Calculated properties

Calculations on Na3HF2 (Immm, orthorhombic) (+0.8% uniaxial strain along [001]) with DFT (PBEsol) (remark: without LO-TO splitting) yield a highest Γ-point phonon frequency of 798 1/cm.
With DFT (r2SCAN), we obtain for AgCuIn2Bi2 intermetallic (F222, orthorhombic) (remark: without LO-TO splitting) a highest Γ-point phonon frequency of 135 1/cm.